Simulation summary

Ba3(BO3)As [P63/mmc] by DFT (r2SCAN) -> modulus of rigidity 29.7 GPa, Young's modulus (Y) 74.1 GPa, Poisson's ratio 0.25, ρ 4.91 g/cm^3, hydrostatic bulk modulus 46.4 GPa, universal elastic anisotropy (AU) 0.43
Wadsley–Roth WNb₁₂O₃₃ by DFT (r2SCAN) -> modulus of rigidity 68.3 GPa, Young's modulus (Y) 181 GPa, Poisson's ratio 0.32, ρ 4.75 g/cm^3, hydrostatic bulk modulus 170 GPa, universal elastic anisotropy (AU) 1.0
V2Se3 [C2/m] by r²SCAN+rVV10 -> modulus of rigidity 25.1 GPa, Young's modulus (Y) 62.0 GPa, Poisson's ratio 0.24, ρ 5.57 g/cm^3, hydrostatic bulk modulus 31.9 GPa, universal elastic anisotropy (AU) 8.1
Zn₅CuRh₄ [P4/mmm, no. 123] by DFT (r2SCAN) -> modulus of rigidity 75.7 GPa, Young's modulus (Y) 199 GPa, Poisson's ratio 0.31, ρ 10.1 g/cm^3, hydrostatic bulk modulus 179 GPa, universal elastic anisotropy (AU) 0.95
PbHgCa₂ [Fm-3m, no. 225] by DFT (r2SCAN) -> modulus of rigidity 29.6 GPa, Young's modulus (Y) 70.6 GPa, Poisson's ratio 0.19, ρ 7.11 g/cm^3, hydrostatic bulk modulus 38.3 GPa, universal elastic anisotropy (AU) 0.02
Nb₅Se₂S₂ [C2/m, no. 12] by DFT (r2SCAN) -> modulus of rigidity 64 GPa, Young's modulus (Y) 166 GPa
SnNi₂Tb₂ [P4/mbm, no. 127] by DFT (r2SCAN) -> modulus of rigidity 37.0 GPa, Young's modulus (Y) 98.1 GPa, Poisson's ratio 0.32, ρ 9.33 g/cm^3, hydrostatic bulk modulus 92.8 GPa, universal elastic anisotropy (AU) 0.43
TaAu₃Te₄ [P-43m, no. 215] by r²SCAN+rVV10 -> modulus of rigidity 17.7 GPa, Young's modulus (Y) 44.9 GPa, Poisson's ratio 0.27, ρ 8.88 g/cm^3, hydrostatic bulk modulus 32.4 GPa, universal elastic anisotropy (AU) 0.00
FeZrSi [Pnma, no. 62] by DFT (r2SCAN) -> modulus of rigidity 97 GPa, Young's modulus (Y) 240 GPa
In₂AuSr₂ [C2/m, no. 12] by DFT (r2SCAN) -> modulus of rigidity 15.3 GPa, Young's modulus (Y) 41.0 GPa, Poisson's ratio 0.34, ρ 6.60 g/cm^3, hydrostatic bulk modulus 41.1 GPa, universal elastic anisotropy (AU) 0.74
Na2PdO2 [Immm] by DFT (r2SCAN) -> modulus of rigidity 28 GPa, Young's modulus (Y) 75 GPa
Al₃Ir₂La₂ [C2/m, no. 12] by DFT (r2SCAN) -> modulus of rigidity 42.1 GPa, Young's modulus (Y) 111 GPa, Poisson's ratio 0.32, ρ 8.42 g/cm^3, hydrostatic bulk modulus 102 GPa, universal elastic anisotropy (AU) 1.2